Computed values

orthorhombic cesium lead tribromide / r2SCAN / volume of the conventional unit cell (20 atoms) 769.2 Å³
In5AsSb4 (space group Imm2, no. 44) / PET-OMat-S+D3(BJ) (machine-learned potential) / unit cell volume 673.1 Å³ / number of formula units Z 2
AlScZr2 (space group P4mm, no. 99) / MACE-MPA-0 (machine-learned potential) / cell volume V 85.94 Å³ / number of formula units Z 1
SnCd4Se2Te3 (space group R3m) / PBEsol / unit cell volume (hexagonal axes, Z = 3) 770.6 Å³
LiLa2FeO6 (space group R-3, no. 148) / r2SCAN (remark: not the ground state) / volume of the conventional unit cell (hexagonal axes, 30 atoms) 336.4 Å³
EuIr2Si2 (space group I4/mmm, no. 139) / revPBE / cell volume 175.1 Å³ / number of atoms in the cell 10
InAl2BN4 (space group P3m1, no. 156) / r2SCAN / unit cell volume 84.19 Å³ / number of formula units Z 1
PrCr3B3 (space group P6_3/mmc, no. 194) / PBE / cell volume V 187.5 Å³ / number of atoms in the cell 14
BaZnAsH (space group P4/nmm, no. 129) / r2SCAN / cell volume V (Z = 2) 170.4 Å³
SrSiO3 (space group I-4) / r2SCAN / conventional cell volume 603.2 Å³ / number of formula units Z 8 / volume per atom 15.08 Å³
Mg2Sc2Ag3 (space group R-3m) / SevenNet-0 (machine-learned potential) / unit cell volume (hexagonal axes) 450.8 Å³ / number of atoms in the cell 21
Mn3Pt5 (space group P4/mmm, no. 123) / r2SCAN+rVV10 (remark: not the ground state) / unit-cell volume 118.7 Å³ / number of atoms in the cell 8
NaBi (space group P4/mmm) / PET-OMAD-S (machine-learned potential) / unit cell volume 55.57 Å³ / number of formula units Z 1
TlInTe2 (space group I-4m2) / r2SCAN / unit cell volume 285.8 Å³ / number of atoms in the cell 8
CdZn3O4 (space group Amm2, no. 38) / PBEsol / volume of the conventional unit cell 215.3 Å³ / number of formula units Z 2
ScMnCo4 (space group F-43m, no. 216) / PBEsol / unit cell volume 297.7 Å³ / number of formula units Z 4